B2AsSb (space group R3m) | r2SCAN meta-GGA | unit-cell volume (hexagonal axes) 381.5 Å³ | number of formula units Z 6
FeNiAl2 (space group P4/mmm) | SevenNet-0 (machine-learned potential) | unit-cell volume (4 atoms) 47.42 Å³
As1 Cs2 Na1 O4 (space group P21/m, #11) | r2SCAN meta-GGA | unit-cell volume 308.6 Å³ | number of formula units Z 2
As1 Ga2 N1 (space group P3m1, #156) | DFT (PBE) | unit-cell volume (4 atoms) 69.57 Å³
Rb2PtBr2Cl3 (space group I4/mmm) | r2SCAN+rVV10 | unit-cell volume (32 atoms) 995.5 Å³ | volume per atom 31.11 Å³
chalcopyrite silver gallium telluride | HSE06 hybrid DFT | unit-cell volume 494.2 Å³ | number of formula units Z 4
marcasite FeTe2 (space group Pnnm) | DFT (PBEsol) | unit-cell volume 122.2 Å³ | number of formula units Z 2
nickel chromate (space group Pnma, #62) | DFT (PBEsol) | unit-cell volume (Z = 4) 269.0 Å³
Co2 In1 La2 (space group Pbam, #55) | r2SCAN meta-GGA | unit-cell volume 472.6 Å³ | number of formula units Z 4
Ni1 S6 Si1 Y2 (space group P4/mmm, #123) | MACE-MPA-0 (machine-learned potential) | unit-cell volume 189.8 Å³ | number of atoms in the cell 10
yttrium oxide (space group C2/m, #12) | r2SCAN meta-GGA | unit-cell volume 135.3 Å³ | number of atoms in the cell 10
molybdenum mononitride (space group P63/mmc, #194) | DFT (PBE) | unit-cell volume (8 atoms) 81.02 Å³